Computed values

double perovskite Ba₂ScNbO₆
functional: r2SCAN
highest phonon frequency: 794 cm-1
mean phonon frequency: 300 cm-1
Debye temperature of the mean phonon frequency: 575 K
widest phonon gap: 175 cm-1
zero point energy: 55.7 meV/atom
isochoric specific heat at 298 K: 0.402 J/(g K)

Ba₇Ir₆O₁₉ [C2/m], (111) facet, Ba-terminated, with O beneath, from the bulk band edges
functional: r2SCAN
surface electron affinity: 2.82 eV

Ti4C3N [Pm-3m], neutral Ti vacancy, site 3c at 0 0.5 0.5, Ti-rich
functional: r2SCAN
unrelaxed formation energy: 7.73 eV
change of net moment: 0.0 μB

Ti4FeIr3 [I4/mmm]
functional: r2SCAN
mean Bader basin volume (Ti): 9.1 Å³
mean Bader basin volume (Fe): 14.3 Å³
mean Bader basin volume (Ir): 22.0 Å³

BaPtGe₃ [I4mm]
functional: r2SCAN
remark: without LO-TO splitting
top optical phonon: 208 cm-1

FrAuBr3 [I4/mmm]
functional: r²SCAN+rVV10
mean Bader charge (Fr): 0.87 e
mean Bader charge (Au): 0.38 e
mean Bader charge (Br): -0.42 e

HgZnS2 [Cm], S on Zn's site, site 2a at 0.49 0 0.48, in the growth that favours it most
functional: r²SCAN with HSE06 band edges
remark: further charges may be stable
formation energy with Fermi level in mid gap: 2.01 eV

amorphous Si1O1.22N0.52 on monolayer MoSe2
functional: r²SCAN with hybrid band edges
remark: a learned potential made the glass; this method failed its lab check
electron barrier: 2.348 eV
hole barrier: 2.429 eV